r²SCAN+rVV10 gives K2MnU2Se6 (C2/m) a cell volume (Z = 2) of 664.2 Å³.
HSE06 predicts that Pd3Sn (Fm-3m) has a cell volume (16 atoms) of 257.1 Å³.
PBEsol predicts that Rb2NaIrBr6 (P-3m1) has a cell volume of 328.4 Å³, a number of formula units Z of 1 and a volume per atom of 32.84 Å³.
optB86b-vdW predicts that TiWSi4 (F222) has a cell volume (24 atoms) of 331.5 Å³.
r2SCAN gives Na2SrBr4 (Pbam) a cell volume of 441.6 Å³ and a number of atoms in the cell of 14.
HSE06 predicts that Hf3TiRh2 (P4mm) has a cell volume of 106.7 Å³ and a number of formula units Z of 1.
PW91 gives La4Hf3TiO14 (R-3m) a cell volume (hexagonal axes) of 932.4 Å³, a number of atoms in the cell of 66 and a volume per atom of 14.13 Å³.
r²SCANh gives TlAgTe2 (I-4m2) a cell volume (Z = 2) of 237.6 Å³.
r²SCAN+rVV10 predicts that TiCoZnSb2 (Cm) has a cell volume of 3198 Å³ and a number of formula units Z of 32.
r2SCAN gives SrMg2La (P4/mmm) a cell volume (4 atoms) of 136.5 Å³ and a volume per atom of 34.12 Å³.
PBEsol predicts that FeRu3 (P63/mmc) has a cell volume (Z = 2) of 99.93 Å³.
r²SCAN+rVV10 predicts that LiAg2Ge (Fm-3m) has a cell volume (16 atoms) of 253.4 Å³ and a volume per atom of 15.84 Å³.